{"formula": "CdZn3S3Se", "sg": "Pmm2, orthorhombic", "xc": "PBEsol", "lowest optical phonon frequency at Γ (imaginary shown as negative) [cm-1]": 50.15, "ε∞ (isotropic average)": 6.543, "directionally averaged long-wavelength refractive index": 2.558}
{"formula": "BaYCuSe3", "sg": "Cmcm, orthorhombic", "xc": "r²SCAN", "lowest optical phonon frequency at Γ (imaginary shown as negative) [cm-1]": 49.84, "ε∞ (isotropic average)": 6.689, "directionally averaged long-wavelength refractive index": 2.586}
{"formula": "TaNbRu", "sg": "P3m1", "xc": "r²SCAN", "Bader partial charge averaged over Ta sites [e]": 0.87, "Bader partial charge averaged over Nb sites [e]": 0.48, "Bader partial charge averaged over Ru sites [e]": -1.35}
{"formula": "a-Al2O3-ZrO2-SiO2 (molar ratio 61.3:29:9.7)", "xc": "r2SCAN+rVV10", "remark": "a learned potential made the glass", "mass per unit volume [g/cm^3]": 3.62}
{"formula": "Li2USnCl8", "sg": "P-1, triclinic", "xc": "HSE06", "calculated energy gap [eV]": 2.7}
{"formula": "MgPt2", "sg": "C2/m, monoclinic", "xc": "r²SCAN", "plasma frequency ωp [eV]": 4.75, "vF,rms [×10⁵ m/s]": 5.08, "ρλ [×10⁻¹⁶ Ω m²]": 12.3, "minimum plasma frequency [eV]": 3.87, "largest principal plasma frequency [eV]": 5.26, "ρ × λ (best axis) [×10⁻¹⁶ Ω m²]": 10.5}
{"formula": "Bi4Mn6O19", "sg": "I23, cubic", "xc": "r2SCAN+U", "closest Mn–O contact distance [Å]": 1.87, "closest Bi–O contact distance [Å]": 2.44}
{"formula": "SrCu2GeS4", "sg": "P3221, trigonal", "case": "point defect V_Cu, at the allowed chemical potentials that minimize its formation energy", "xc": "r2SCAN with HSE06 band edges", "formation energy (charge 0, Fermi level at VBM) [eV]": 0.94, "formation energy (charge -1, Fermi level at VBM) [eV]": 1.02}